PBEsol gives MgSiO3 [R3c] a unit cell volume (hexagonal axes, Z = 6) of 252.7 Å³.